DFT-r2SCAN gives LaY4Ga5 (P4/mmm) an electronic density of states near the Fermi level (within about 0.2 eV) of 0.407 states/eV per atom.